DFT results

Hg2Zn3S4Se [Imm2], +3% shear strain between [100] and [010] | PBEsol | mean electron effective mass: 0.07 electron masses
GeCl₂ [#14] | r²SCAN | electron mass in the lightest direction: 0.24 mₑ | electron mass in the heaviest direction: 2.64 mₑ | density-of-states mass of the electrons: 1.78 mₑ | electrons' distance to the next band at their edge: 0.23 eV | electrons' least distance to the next band, among the states near their edge: 0.02 eV | hole mass in the lightest direction: 0.76 mₑ